Simulation summary

Within r²SCAN+rVV10, monoclinic Ba₆As₂PCl₃ in C2/m, #12 is found to have an energy above hull of 0.0 meV/atom, a cohesive energy of 4.27 eV/atom and a density of 4.33 g/cm³. Within r²SCAN, monoclinic MgV₃O₉ in C2/c, #15 is found to have an energy above hull of 131 meV/atom, a cohesive energy of 5.57 eV/atom and a density of 2.58 g/cm³. Within r²SCAN, Pb2Cu(AsO4)2 in C2/m is found to have an energy above hull of 13 meV/atom, a cohesive energy of 4.24 eV/atom, a density of 6.10 g/cm³ and a formation energy with spin-orbit coupling of -1.263 eV/atom. Y2Ag3BiS6 in C2/m was studied in r²SCAN, where its energy above hull equals 29 meV/atom, its cohesive energy equals 4.19 eV/atom, its density equals 5.75 g/cm³ and its formation energy with spin-orbit coupling equals -1.093 eV/atom. tetragonal ordered Rb₀.₂₅K₀.₇₅H in I4/mmm, #139 was studied in r²SCAN, where its energy above hull equals 6 meV/atom, its cohesive energy equals 1.86 eV/atom and its density equals 1.80 g/cm³. Experimentally, LaI3 (Cmcm) has a cohesive energy of 3.67 eV per atom (heats of formation), a density of 5.63 g/cm³ and a formation enthalpy of -167.4 kcal/mol (298 K). Within r²SCAN+rVV10, LaI3 in Cmcm is found to have an energy above hull of 0.0 meV/atom, a cohesive energy of 3.92 eV/atom, a density of 5.52 g/cm³ and a formation energy with spin-orbit coupling of -1.756 eV/atom. Within r²SCAN, monoclinic Y₄Sc₂C₃S₃ in C2/c, #15 is found to have an energy above hull of 51 meV/atom, a cohesive energy of 6.18 eV/atom and a density of 4.45 g/cm³. Within r²SCAN, tetragonal Ba₂PuHfN₄ in P4mm, #99 is found to have an energy above hull of 25 meV/atom, a cohesive energy of 5.46 eV/atom, a density of 8.19 g/cm³ and a formation energy with spin-orbit coupling of -1.381 eV/atom. Within r²SCAN+U+rVV10, MoSeCl3 in C2/c is found to have an energy above hull of 168 meV/atom and a density of 3.78 g/cm³. Within r²SCAN, tetragonal RbBaPaO₄ in I4mm, #107 is found to have an energy above hull of 6 meV/atom, a cohesive energy of 6.16 eV/atom, a density of 6.42 g/cm³ and a formation energy with spin-orbit coupling of -3.243 eV/atom. triclinic Se₂F in P1, #1 was studied in r²SCAN+rVV10, where its energy above hull equals 96 meV/atom, its cohesive energy equals 2.76 eV/atom and its density equals 4.43 g/cm³. Within r²SCAN, orthorhombic BaMg₂O₃ in Immm, #71 is found to have an energy above hull of 46 meV/atom, a cohesive energy of 5.19 eV/atom and a density of 4.90 g/cm³. monoclinic K₂AgBiF₆ in P2₁/c, #14 was studied in r²SCAN, where its energy above hull equals 48 meV/atom, its cohesive energy equals 3.67 eV/atom, its density equals 4.69 g/cm³ and its formation energy with spin-orbit coupling equals -2.399 eV/atom. Within r²SCAN+rVV10, monoclinic Cs₂Rb₃NpS₆ in C2/m, #12 is found to have an energy above hull of 138 meV/atom, a cohesive energy of 3.58 eV/atom, a density of 3.92 g/cm³ and a formation energy with spin-orbit coupling of -1.321 eV/atom. trigonal ZnTiTeO₆ in P3̄1c, #163 was studied in r²SCAN, where its energy above hull equals 44 meV/atom, its cohesive energy equals 4.73 eV/atom, its density equals 5.59 g/cm³ and its formation energy with spin-orbit coupling equals -1.893 eV/atom. tetragonal LiCa₂C₃H in P4/mbm, #127 was studied in r²SCAN, where its energy above hull equals 0.0 meV/atom, its cohesive energy equals 4.80 eV/atom and its density equals 2.38 g/cm³.